At the GFN1-xTB (tight binding) level, Co<sub>3</sub>RuSi<sub>8</sub> (Cmmm, #65) shows a conventional cell volume (24 atoms) of 345.1 Å³.
According to DFT-PBEsol, WC-type zirconium monotelluride has a conventional cell volume (Z = 1) of 46.59 Å³.
According to GFN1-xTB (tight binding), Bi<sub>3</sub>SbSeTe<sub>5</sub> (R3m, #160) has a conventional cell volume (hexagonal axes, Z = 3) of 884.0 Å³ and a volume per atom of 29.47 Å³.
According to MACE-MPA-0 (machine-learned potential), Zn4SnSiO8 (I-4) has a conventional cell volume of 360.9 Å³ and a number of formula units Z of 2.